DFT results

When Y6AgGa5 (Cmmm) is calculated with DFT (r2SCAN), the E_hull is 85 meV/atom, the crystal binding energy relative to isolated atoms is 4.09 eV per atom, the DOS(E_F) is 0.45 per eV per atom, the Sommerfeld parameter γ from the bare DOS at E_F is 12.7 mJ/(mol K²) and the crystallographic density D_x is 5.97 g/cm³. We ran r2SCAN+rVV10 on CsPdS (C2/m) and found that its E_hull is 58 meV/atom, its crystal binding energy relative to isolated atoms is 3.62 eV per atom, its DOS(E_F) is 0.22 per eV per atom, its Sommerfeld parameter γ from the bare DOS at E_F is 1.53 mJ/(mol K²) and its crystallographic density D_x is 5.20 g/cm³. We ran DFT (r2SCAN) on N3 Ti4 Zn1 (#194) and found that its E_hull is 26 meV/atom, its crystal binding energy relative to isolated atoms is 5.87 eV per atom, its DOS(E_F) is 0.53 per eV per atom, its Sommerfeld parameter γ from the bare DOS at E_F is 10.08 mJ/(mol K²) and its crystallographic density D_x is 5.53 g/cm³. When YFe3Ge2 (P63/mmc) is calculated with DFT (r2SCAN), the E_hull is 17 meV/atom, the crystal binding energy relative to isolated atoms is 4.69 eV per atom, the DOS(E_F) is 0.56 per eV per atom, the Sommerfeld parameter γ from the bare DOS at E_F is 7.98 mJ/(mol K²) and the crystallographic density D_x is 6.97 g/cm³. We ran DFT (r2SCAN) on In4 La5 Pt2 (#55) and found that its E_hull is 0.0 meV/atom, its crystal binding energy relative to isolated atoms is 4.61 eV per atom, its DOS(E_F) is 0.64 per eV per atom, its Sommerfeld parameter γ from the bare DOS at E_F is 16.5 mJ/(mol K²), its crystallographic density D_x is 8.34 g/cm³ and its energy of formation including the spin-orbit interaction is -0.912 eV per atom. We ran DFT (r2SCAN) on Ru1 Ti2 (#139) and found that its E_hull is 19 meV/atom, its crystal binding energy relative to isolated atoms is 5.78 eV per atom, its DOS(E_F) is 0.94 per eV per atom, its Sommerfeld parameter γ from the bare DOS at E_F is 6.66 mJ/(mol K²) and its crystallographic density D_x is 7.18 g/cm³. We ran r2SCAN+U on Li3 Ni2 O6 Pd1 (#12) and found that its E_hull is 14 meV/atom, its DOS(E_F) is 0.29 per eV per atom, its Sommerfeld parameter γ from the bare DOS at E_F is 8.2 mJ/(mol K²) and its crystallographic density D_x is 5.29 g/cm³. When Ag1 Au2 Sc1 (#59) is calculated with DFT (r2SCAN), the E_hull is 77 meV/atom, the crystal binding energy relative to isolated atoms is 4.01 eV per atom, the DOS(E_F) is 0.44 per eV per atom, the Sommerfeld parameter γ from the bare DOS at E_F is 4.16 mJ/(mol K²), the crystallographic density D_x is 12.59 g/cm³ and the energy of formation including the spin-orbit interaction is -0.591 eV per atom. We ran DFT (r2SCAN) on CaLa5In4 (P4/mmm) and found that its E_hull is 94 meV/atom, its crystal binding energy relative to isolated atoms is 3.63 eV per atom, its DOS(E_F) is 0.78 per eV per atom, its Sommerfeld parameter γ from the bare DOS at E_F is 18.4 mJ/(mol K²) and its crystallographic density D_x is 6.03 g/cm³. When AuGeTe4 (C2/m) is calculated with r2SCAN+rVV10, the E_hull is 48 meV/atom, the crystal binding energy relative to isolated atoms is 2.99 eV per atom, the DOS(E_F) is 0.48 per eV per atom, the Sommerfeld parameter γ from the bare DOS at E_F is 6.78 mJ/(mol K²), the crystallographic density D_x is 8.16 g/cm³ and the energy of formation including the spin-orbit interaction is -0.013 eV per atom. When LaMgCuGa (F-43m) is calculated with DFT (r2SCAN), the E_hull is 106 meV/atom, the crystal binding energy relative to isolated atoms is 3.43 eV per atom, the DOS(E_F) is 0.41 per eV per atom, the Sommerfeld parameter γ from the bare DOS at E_F is 3.92 mJ/(mol K²) and the crystallographic density D_x is 5.76 g/cm³. We ran DFT (r2SCAN) on Au2 C1 La6 Pd1 (#14) and found that its E_hull is 47 meV/atom, its crystal binding energy relative to isolated atoms is 4.78 eV per atom, its DOS(E_F) is 0.94 per eV per atom, its Sommerfeld parameter γ from the bare DOS at E_F is 22.2 mJ/(mol K²), its crystallographic density D_x is 7.67 g/cm³ and its energy of formation including the spin-orbit interaction is -0.578 eV per atom. When Ti8VGa2 (Immm) is calculated with DFT (r2SCAN), the E_hull is 74 meV/atom, the crystal binding energy relative to isolated atoms is 4.53 eV per atom, the DOS(E_F) is 0.94 per eV per atom, the Sommerfeld parameter γ from the bare DOS at E_F is 24.4 mJ/(mol K²) and the crystallographic density D_x is 5.23 g/cm³. We ran DFT (r2SCAN) on Cu3 Ga8 Ni2 (#65) and found that its E_hull is 30 meV/atom, its crystal binding energy relative to isolated atoms is 3.56 eV per atom, its DOS(E_F) is 0.28 per eV per atom, its Sommerfeld parameter γ from the bare DOS at E_F is 8.5 mJ/(mol K²) and its crystallographic density D_x is 7.63 g/cm³. We ran r2SCAN+U on Cu1 Ir1 Ni2 O6 (#146) and found that its E_hull is 64 meV/atom, its DOS(E_F) is 0.17 per eV per atom, its Sommerfeld parameter γ from the bare DOS at E_F is 4.1 mJ/(mol K²), its crystallographic density D_x is 7.78 g/cm³ and its energy of formation including the spin-orbit interaction is -0.969 eV per atom. We ran DFT (r2SCAN) on Fe1 Hf1 P1 (#62) and found that its E_hull is 19 meV/atom, its crystal binding energy relative to isolated atoms is 5.76 eV per atom, its DOS(E_F) is 0.39 per eV per atom, its Sommerfeld parameter γ from the bare DOS at E_F is 2.76 mJ/(mol K²), its crystallographic density D_x is 10.46 g/cm³ and its energy of formation including the spin-orbit interaction is -0.956 eV per atom. When Au2 Ba1 Si1 Sn1 (#129) is calculated with DFT (r2SCAN), the E_hull is 21 meV/atom, the crystal binding energy relative to isolated atoms is 3.93 eV per atom, the DOS(E_F) is 0.39 per eV per atom, the Sommerfeld parameter γ from the bare DOS at E_F is 4.55 mJ/(mol K²), the crystallographic density D_x is 9.54 g/cm³ and the energy of formation including the spin-orbit interaction is -0.581 eV per atom. When BaAg2AlSe4 (I222) is calculated with r2SCAN+rVV10, the E_hull is 19 meV/atom, the crystal binding energy relative to isolated atoms is 3.89 eV per atom, the DOS(E_F) is 0.38 per eV per atom, the Sommerfeld parameter γ from the bare DOS at E_F is 7.12 mJ/(mol K²) and the crystallographic density D_x is 5.69 g/cm³. When Co1 Mg1 Si1 (#62) is calculated with DFT (r2SCAN), the E_hull is 11 meV/atom, the crystal binding energy relative to isolated atoms is 4.01 eV per atom, the DOS(E_F) is 0.53 per eV per atom, the Sommerfeld parameter γ from the bare DOS at E_F is 3.75 mJ/(mol K²) and the crystallographic density D_x is 4.50 g/cm³. We ran DFT (r2SCAN) on Zr5AsP4 (Immm) and found that its E_hull is 72 meV/atom, its crystal binding energy relative to isolated atoms is 5.95 eV per atom, its DOS(E_F) is 0.45 per eV per atom, its Sommerfeld parameter γ from the bare DOS at E_F is 10.6 mJ/(mol K²) and its crystallographic density D_x is 5.76 g/cm³. We ran DFT (r2SCAN) on Fe1 Ni14 P1 (#123) and found that its E_hull is 71 meV/atom, its crystal binding energy relative to isolated atoms is 4.65 eV per atom, its DOS(E_F) is 1.13 per eV per atom, its Sommerfeld parameter γ from the bare DOS at E_F is 42.6 mJ/(mol K²) and its crystallographic density D_x is 8.93 g/cm³. We ran DFT (r2SCAN) on Ir3 Pt1 Si4 Zr2 (#115) and found that its E_hull is 46 meV/atom, its crystal binding energy relative to isolated atoms is 6.70 eV per atom, its DOS(E_F) is 0.28 per eV per atom, its Sommerfeld parameter γ from the bare DOS at E_F is 6.7 mJ/(mol K²), its crystallographic density D_x is 11.22 g/cm³ and its energy of formation including the spin-orbit interaction is -0.974 eV per atom. When As2 Nb1 Ni9 (#123) is calculated with DFT (r2SCAN), the E_hull is 65 meV/atom, the crystal binding energy relative to isolated atoms is 4.66 eV per atom, the DOS(E_F) is 0.47 per eV per atom, the Sommerfeld parameter γ from the bare DOS at E_F is 13.3 mJ/(mol K²) and the crystallographic density D_x is 9.24 g/cm³. When Au1 Pd1 Zn1 (#107) is calculated with DFT (r2SCAN), the E_hull is 44 meV/atom, the crystal binding energy relative to isolated atoms is 3.36 eV per atom, the DOS(E_F) is 0.31 per eV per atom, the Sommerfeld parameter γ from the bare DOS at E_F is 2.22 mJ/(mol K²), the crystallographic density D_x is 13.43 g/cm³ and the energy of formation including the spin-orbit interaction is -0.364 eV per atom. We ran r2SCAN+U on A-site-ordered BaPrMn2O6 and found that its E_hull is 1 meV/atom, its DOS(E_F) is 0.09 per eV per atom, its Sommerfeld parameter γ from the bare DOS at E_F is 2.2 mJ/(mol K²), its crystallographic density D_x is 6.77 g/cm³ and its M_tot (excl. 4f) is 7 μB per formula unit. We ran r2SCAN+rVV10 on La4 S1 Se3 (#65) and found that its E_hull is 3 meV/atom, its crystal binding energy relative to isolated atoms is 5.83 eV per atom, its DOS(E_F) is 0.54 per eV per atom, its Sommerfeld parameter γ from the bare DOS at E_F is 10.24 mJ/(mol K²) and its crystallographic density D_x is 6.25 g/cm³. We ran DFT (r2SCAN) on Al2 Au1 Cu3 Zr2 (#156) and found that its E_hull is 33 meV/atom, its crystal binding energy relative to isolated atoms is 4.66 eV per atom, its DOS(E_F) is 0.38 per eV per atom, its Sommerfeld parameter γ from the bare DOS at E_F is 7.28 mJ/(mol K²), its crystallographic density D_x is 8.05 g/cm³ and its energy of formation including the spin-orbit interaction is -0.464 eV per atom. When Sc8PTe4Se3 (R-3m) is calculated with DFT (r2SCAN), the E_hull is 36 meV/atom, the crystal binding energy relative to isolated atoms is 4.84 eV per atom, the DOS(E_F) is 0.51 per eV per atom, the Sommerfeld parameter γ from the bare DOS at E_F is 19.2 mJ/(mol K²), the crystallographic density D_x is 5.21 g/cm³ and the energy of formation including the spin-orbit interaction is -1.571 eV per atom. We ran DFT (r2SCAN) on Al5 Pd6 Zn1 (#71) and found that its E_hull is 25 meV/atom, its crystal binding energy relative to isolated atoms is 4.52 eV per atom, its DOS(E_F) is 0.30 per eV per atom, its Sommerfeld parameter γ from the bare DOS at E_F is 8.5 mJ/(mol K²) and its crystallographic density D_x is 8.20 g/cm³. When LaPtAuSi2 (P4/nmm) is calculated with DFT (r2SCAN), the E_hull is 0.0 meV/atom, the crystal binding energy relative to isolated atoms is 5.47 eV per atom, the DOS(E_F) is 0.29 per eV per atom, the Sommerfeld parameter γ from the bare DOS at E_F is 3.45 mJ/(mol K²), the crystallographic density D_x is 10.31 g/cm³ and the energy of formation including the spin-orbit interaction is -1.010 eV per atom. When In1 Pd6 Si1 Sr2 (#12) is calculated with DFT (r2SCAN), the E_hull is 84 meV/atom, the crystal binding energy relative to isolated atoms is 4.17 eV per atom, the DOS(E_F) is 0.31 per eV per atom, the Sommerfeld parameter γ from the bare DOS at E_F is 7.3 mJ/(mol K²) and the crystallographic density D_x is 7.38 g/cm³. We ran r2SCAN+rVV10 on H1 I1 Pa1 Se1 (#160) and found that its E_hull is 0.0 meV/atom, its crystal binding energy relative to isolated atoms is 4.51 eV per atom, its DOS(E_F) is 0.47 per eV per atom, its Sommerfeld parameter γ from the bare DOS at E_F is 4.40 mJ/(mol K²), its crystallographic density D_x is 7.37 g/cm³ and its energy of formation including the spin-orbit interaction is -1.173 eV per atom.